formula  symmetry  system  method  remark  result
Ca6Ni2Sn intermetallic  Immm, #71  -  r2SCAN  -  resistivity times mean free path along worst axis 66.8 ×10⁻¹⁶ Ω m²
calcium lanthanum phosphide CaLa3P4  Pm-3m, #221  -  r²SCAN+rVV10  -  reflectance (450 nm) 26 %; reflectance (550 nm) 25 %; reflectance (633 nm) 24 %; reflectance (650 nm) 24 %
chromium titanium telluride CrTi3Te8  R-3m, #166  -  r²SCAN+rVV10  metallic, and in good metals electrons carry most of the heat  bulk over shear modulus 2.22; longitudinal sound speed 2.78 km/s; transverse sound speed 1.48 km/s; mean sound speed 1.65 km/s; Debye temperature 162 K; minimum lattice thermal conductivity 0.35 W/(m K)
ScSbSe3  P21/m  +2% uniaxial strain along [100]  optB86b-vdW  -  calculated smallest direct gap 0.821 eV
sodium calcium yttrium bromide NaCa2YBr8  P2/m, #10  -  HSE06  -  calculated band gap 5.22 eV
sodium tin phosphide Na5SnP3  P2_1/c, #14  -  HSE06  -  net magnetic moment 0.00 μB per atom
BaOsGa3 intermetallic  Pm-3m, #221  -  r2SCAN  -  states at Fermi level with spin-orbit coupling 0.37 per eV per atom
SrGeIrO6  P-31c  at 300 K  r2SCAN  -  cubic forces at classical thermal displacements percent of harmonic 14; four phonon percent of heat carrying phonons scattering 5; tunnelling percent of conductivity 3
strontium titanium antimonide SrTiSb  I4/mmm, #139  -  PBEsol  -  volume 26.7 Å³ per atom
Cmcm ZrSi2(001) on Ia-3 Gd2O3(110)  -  -  r²SCAN+rVV10  this method failed a lab check: work of separation  work of separation 1.46 J/m²
Ca2Ni3Ga9 intermetallic  C2/c, #15  -  r2SCAN  -  plasma frequency 3.37 eV; rms Fermi velocity 6.31 ×10⁵ m/s; resistivity times mean free path 28.4 ×10⁻¹⁶ Ω m²; lowest plasma frequency 2.76 eV; highest plasma frequency 3.66 eV; resistivity times mean free path along best axis 24.1 ×10⁻¹⁶ Ω m²
BaGe2P2 (001) surface  P4_2mc, #105  terminated by half a layer of Ba over Ba and 2 Ge, from the bulk band edges  r2SCAN  -  surface electron affinity 1.53 eV
Sr12Ag2TlIn intermetallic  Cmmm, #65  -  r2SCAN  -  density of states within about 0.4 eV of the Fermi level 0.895 states/eV per atom
hafnium zirconium titanium nitride Hf2ZrTiN4  C2/m, #12  [100] axis strained uniaxially by -2%  r2SCAN  -  calculated band gap 0.00 eV
CaLaPd2Zn2 intermetallic  P-3m1, #164  -  r2SCAN  -  states at the Fermi level per eV per atom of its element (Ca 3d) 0.53; states at the Fermi level per eV per atom of its element (La 5d) 1.59; states at the Fermi level per eV per atom of its element (La 4f) 0.092; states at the Fermi level per eV per atom of its element (Pd 4d) 0.17; states at the Fermi level per eV per atom of its element (Zn 3d) 0.008
CaLaMgNbO6  Cm, #8  -  r2SCAN  -  largest Pockels coefficient 10.5 pm/V; largest n3r 93.9 pm/V; largest n3r over the permittivity along the field 2.08 pm/V
thallium lead indium selenide TlPb2InSe4  Cmmm, #65  -  r2SCAN  -  electronic permittivity 14.06; lowest optical vibration 32 cm⁻¹; highest vibration at Γ, with the longitudinal shift 169 cm⁻¹; largest principal refractive index 3.88; mean Born charge of In 4.53 e
HfFeIrSn intermetallic  F-43m, #216  -  r2SCAN  -  calculated band gap 0.00 eV
ZrMnSn  P63/mmc  -  r²SCAN + SOC  -  spin magnetisation 0.66 T
Zr12ZnAl3 intermetallic  P4/mmm, #123  -  r2SCAN  -  plasma frequency 3.17 eV; rms Fermi velocity 3.13 ×10⁵ m/s; resistivity times mean free path 16.3 ×10⁻¹⁶ Ω m²; lowest plasma frequency 3.13 eV; highest plasma frequency 3.27 eV; resistivity times mean free path along best axis 16.3 ×10⁻¹⁶ Ω m²
magnesium gallium telluride MgGa2Te4  I-4, #82  -  r²SCAN shifted to the HSE06 gap + SOC  -  calculated onset above band gap 0.28 eV; onset of direct absorption at 10 per μm 2.56 eV; direct absorption at 589 nm 0.00 per μm; efficiency of an ideal solar cell 0.5 μm thick by direct absorption 15.7 %
AgGaCr2O8  P-3  -  r2SCAN  -  field gradient Vzz (Ag) -7.10 ×10²¹ V/m²; field gradient's asymmetry (Ag) 0.00; field gradient Vzz (Ga) -0.55 ×10²¹ V/m²; field gradient's asymmetry (Ga) 0.00; quadrupole coupling size (Ga) 2.28 MHz; highest NQR line (Ga) 1.14 MHz
Pt3InGa2 intermetallic  P2_1/m, #11  -  r2SCAN  -  width of hyperbolic range 0.00 eV; mean interband ε2 from 800 to 2500 nm 28
Y3Rh2Cu intermetallic  P-3m1, #164  -  r2SCAN  -  electrons per atom (filled shells, Y 4d) 2.1; band centre from the Fermi level (filled shells, Y 4d) -2.35 eV; electrons per atom (filled shells, Rh 4d) 8.4; band centre from the Fermi level (filled shells, Rh 4d) -2.42 eV; electrons per atom (filled shells, Cu 3d) 9.7; band centre from the Fermi level (filled shells, Cu 3d) -3.22 eV